DFT results

Q: What does DFT-r2SCAN give for V2O5 [Cc]?
A: The volume of the unit cell is 533.1 Å³ and the number of atoms in the cell is 28.

Task: estimate the GFN1-xTB (tight binding) result for Ga3AlAs3Bi [R3m].
Answer: conventional cell volume (hexagonal axes) 640.3 Å³ and number of atoms in the cell 24

Task: estimate the DFT-r2SCAN result for trigonal SrAgInP₂ [P3m1, no. 156].
Answer: unit cell volume (5 atoms) 118.9 Å³ and volume per atom 23.78 Å³

Task: estimate the DFT-r2SCAN result for Ni3C [Pnma].
Answer: unit-cell volume 145.7 Å³ and number of formula units Z 4

Q: What does r2SCAN+rVV10 give for tetragonal CsTlF₂ [P4mm, no. 99]?
A: The unit cell volume (Z = 1) is 93.80 Å³ and the volume per atom is 23.45 Å³.

Q: What does DFT-r2SCAN give for rhombohedral Li₄IrGa₂ [R3̄m, no. 166]?
A: The unit-cell volume (hexagonal axes, Z = 3) is 307.2 Å³.

Task: estimate the GAM result for orthorhombic Ti₅Si [Cmmm, no. 65].
Answer: unit cell volume (Z = 2) 188.8 Å³

Q: What does DFT-HSE06 give for rhombohedral Mg₂Co₃As [R3̄m, no. 166] (remark: doubtful)?
A: The unit-cell volume (hexagonal axes, Z = 3) is 263.4 Å³ and the volume per atom is 14.63 Å³.

Task: estimate the r2SCAN+rVV10 result for orthorhombic ordered CuI₀.₂₅Br₀.₇₅ [Amm2, no. 38].
Answer: cell volume V 379.4 Å³, number of atoms in the cell 16 and volume per atom 23.71 Å³

Q: What does DFT-r2SCAN give for cubic LuScVFe₃ [P2₁3, no. 198]?
A: The unit cell volume (Z = 4) is 386.4 Å³ and the volume per atom is 16.10 Å³.

Q: What does PET-OMat-S (machine-learned potential) give for tetragonal ordered Ge₀.₂Si₀.₈ [I4̄m2, no. 119]?
A: The cell volume V (20 atoms) is 419.6 Å³ and the volume per atom is 20.98 Å³.

Q: What does optB86b-vdW give for orthorhombic TeIBr [Pnma, no. 62]?
A: The volume of the conventional unit cell (Z = 4) is 420.4 Å³ and the volume per atom is 35.03 Å³.

Task: estimate the DFT-r2SCAN result for monoclinic Ag₂NiF₆ [P2₁/c, no. 14].
Answer: conventional cell volume (18 atoms) 240.7 Å³ and volume per atom 13.37 Å³

Task: estimate the DFT-r2SCAN result for RbPb2PuO6 [R3].
Answer: unit cell volume (hexagonal axes) 551.1 Å³ and number of formula units Z 3

Q: What does DFT-r2SCAN give for YFe2OsB2 [R-3m]?
A: The cell volume (hexagonal axes) is 1320 Å³ and the number of formula units Z is 18.

Task: estimate the DFT-r2SCAN result for orthorhombic Co₂MnSi [Imm2, no. 44].
Answer: conventional cell volume 90.72 Å³ and number of atoms in the cell 8

Q: What does DFT-r2SCAN give for tetragonal Pb₂NbSnO₆ [I4/m, no. 87] (remark: doubtful: two programs disagree under PBEsol)?
A: The conventional cell volume is 273.0 Å³ and the number of formula units Z is 2.

Q: What does revPBE give for triclinic NaYbP₂S₆ [P1̄, no. 2]?
A: The cell volume (20 atoms) is 502.6 Å³.

Q: What does DFT-PBEsol give for orthorhombic Li₄Pd₃AuPb₄ [C222, no. 21]?
A: The conventional cell volume is 488.7 Å³, the number of atoms in the cell is 24 and the volume per atom is 20.36 Å³.

Task: estimate the DFT-r2SCAN result for orthorhombic BaB₂S₄ [Cccm, no. 66].
Answer: unit cell volume (Z = 4) 604.5 Å³

Task: estimate the PET-MAD-S 1.6 (machine-learned potential) result for cubic TiAuF₆ [Fm3̄m, no. 225].
Answer: conventional cell volume 560.7 Å³, number of formula units Z 4 and volume per atom 17.52 Å³

Task: estimate the vdW-DF3-opt2 result for CuAlTe2 [I-42d].
Answer: unit cell volume (16 atoms) 440.3 Å³

Q: What does r2SCAN+rVV10 give for orthorhombic In₂SnO₂ [Cmcm, no. 63]?
A: The cell volume (Z = 4) is 373.2 Å³.

Q: What does DFT-r2SCAN give for AuSn5Ge [Cm]?
A: The unit-cell volume is 386.1 Å³ and the number of formula units Z is 2.

Q: What does DFT-r2SCAN give for monoclinic Nb₂O₅ [Cm, no. 8]?
A: The volume of the conventional unit cell is 538.8 Å³ and the number of atoms in the cell is 42.

Task: estimate the revPBE result for hexagonal BiAs [P6₃/mmc, no. 194].
Answer: volume of the unit cell 114.0 Å³ and number of atoms in the cell 4

Q: What does r2SCAN+rVV10 give for tetragonal TlSnSbBr₆ [P4₂nm, no. 102]?
A: The conventional cell volume (Z = 2) is 662.8 Å³.

Q: What does rev-vdW-DF2 give for wurtzite HgS?
A: The volume of the conventional unit cell is 107.5 Å³ and the number of formula units Z is 2.

Q: What does MACE-MPA-0+D3(BJ) (machine-learned potential) give for γ-glycine (C₂H₅NO₂)?
A: The conventional cell volume (30 atoms) is 244.6 Å³.

Q: What does PET-OMat-S (machine-learned potential) give for hexagonal Ca₃Pt₂In₃ [P6̄2m, no. 189]?
A: The volume of the conventional unit cell (Z = 1) is 203.9 Å³.

Task: estimate the DFT-PBEsol result for tetragonal MgRhZn [I4mm, no. 107].
Answer: cell volume 88.51 Å³ and number of atoms in the cell 6

Task: estimate the r2SCAN+U result for rhombohedral ZrVO₃ [R3c, no. 161].
Answer: volume of the unit cell (hexagonal axes, Z = 6) 354.3 Å³